Simulation summary

crystal & symmetry & method & total magnetic moment per formula unit [μB] \\
\hline
NiAs-type manganese monoantimonide & P63/mmc & PBE & 3.18 \\